First-principles data

| Formula | Space group | Method | Result |
|---|---|---|---|
| rhombohedral Rh3ZnIn3 | No. 166 | DFT-r2SCAN | minimum Rh–In interatomic distance 2.70 Å; minimum Rh–Zn interatomic distance 2.70 Å |
| orthorhombic TaZnAl4 | No. 47 | DFT-r2SCAN | minimum Al–Al interatomic distance 2.70 Å; minimum Zn–Al interatomic distance 2.72 Å; minimum Ta–Al interatomic distance 2.76 Å |
| tetragonal RbTl2VSe4 | No. 121 | r2SCAN+rVV10 | minimum V–Se interatomic distance 2.28 Å; minimum Tl–Se interatomic distance 3.11 Å; minimum Rb–Se interatomic distance 3.40 Å |
| tetragonal ordered Ba0.125Sr0.5Ca0.375 | No. 129 | DFT-r2SCAN | minimum Ba–Ca interatomic distance 3.99 Å; minimum Ca–Ca interatomic distance 3.99 Å; minimum Sr–Ca interatomic distance 4.00 Å; minimum Sr–Sr interatomic distance 4.16 Å |
| WP2O7 | Pa-3 | r2SCAN+U | minimum P–O interatomic distance 1.50 Å; minimum W–O interatomic distance 2.01 Å |
| Rb4InBr5 | I4 | r2SCAN+rVV10 | minimum In–Br interatomic distance 2.93 Å; minimum Rb–Br interatomic distance 3.40 Å |
| Mg2CoNi2Zn5 | P4/mbm | DFT-r2SCAN | minimum Ni–Zn interatomic distance 2.38 Å; minimum Mg–Ni interatomic distance 2.51 Å; minimum Co–Zn interatomic distance 2.62 Å |
| tetragonal La2YSn2 | No. 127 | DFT-r2SCAN | minimum Sn–Sn interatomic distance 3.00 Å; minimum Y–Sn interatomic distance 3.24 Å; minimum La–Sn interatomic distance 3.31 Å |
| monoclinic La3Si2O8F | No. 15 | DFT-r2SCAN | minimum Si–O interatomic distance 1.62 Å; minimum La–O interatomic distance 2.43 Å; minimum La–F interatomic distance 2.52 Å |
| orthorhombic Mg2PSe | No. 65 | DFT-r2SCAN | minimum P–P interatomic distance 2.19 Å; minimum Mg–P interatomic distance 2.46 Å; minimum Mg–Se interatomic distance 2.61 Å |
| triclinic KCu(SO4)2 | No. 2 | DFT-r2SCAN | minimum S–O interatomic distance 1.45 Å; minimum Cu–O interatomic distance 1.84 Å; minimum K–O interatomic distance 2.77 Å |
| V2Pd6Au | Fmmm | DFT-r2SCAN | minimum V–Pd interatomic distance 2.68 Å; minimum Pd–Au interatomic distance 2.73 Å |
| K2VO(P2O7) | P4bm | r2SCAN+U | minimum P–O interatomic distance 1.49 Å; minimum V–O interatomic distance 1.59 Å; minimum K–O interatomic distance 2.70 Å |
| rhombohedral Tl2BiU3O12 | No. 166 | DFT-r2SCAN | minimum U–O interatomic distance 2.00 Å; minimum Bi–O interatomic distance 2.23 Å; minimum Tl–O interatomic distance 2.98 Å |
| trigonal Rb2GdErS4 | No. 164 | r2SCAN+rVV10 | minimum Er–S interatomic distance 2.74 Å; minimum Gd–S interatomic distance 2.78 Å; minimum Rb–S interatomic distance 3.30 Å |
| orthorhombic SrCa5Pd6 | No. 71 | DFT-r2SCAN | minimum Ca–Pd interatomic distance 2.98 Å; minimum Sr–Pd interatomic distance 3.15 Å |
| orthorhombic BaAuSb2 | No. 63 | r2SCAN+rVV10 | minimum Au–Sb interatomic distance 2.75 Å; minimum Ba–Sb interatomic distance 3.60 Å |
| trigonal Cs3Ca2InCl9 | No. 164 | r2SCAN+rVV10 | minimum Ca–Cl interatomic distance 2.68 Å; minimum In–Cl interatomic distance 2.71 Å; minimum Cs–Cl interatomic distance 3.79 Å |
| monoclinic BaAg2Sn2 | No. 12 | DFT-r2SCAN | minimum Ag–Sn interatomic distance 2.81 Å; minimum Ba–Sn interatomic distance 3.70 Å |
| Y4MgAgZn2 | R-3m | DFT-r2SCAN | minimum Y–Ag interatomic distance 3.03 Å; minimum Y–Zn interatomic distance 3.06 Å; minimum Y–Mg interatomic distance 3.19 Å |
| Rb4Ca3H10 | I4/mmm | DFT-r2SCAN | minimum Ca–H interatomic distance 2.25 Å; minimum Rb–H interatomic distance 2.90 Å |
| C2H10O3S | P21/c | r2SCAN+rVV10 | minimum H–O interatomic distance 0.98 Å; minimum C–H interatomic distance 1.09 Å; minimum O–S interatomic distance 1.53 Å |
| monoclinic ZnWO4 | No. 15 | r2SCAN+rVV10 | minimum W–O interatomic distance 1.77 Å; minimum Zn–O interatomic distance 1.94 Å |
| trigonal CaAs2O6 | No. 162 | DFT-r2SCAN | minimum As–O interatomic distance 1.84 Å; minimum Ca–O interatomic distance 2.37 Å |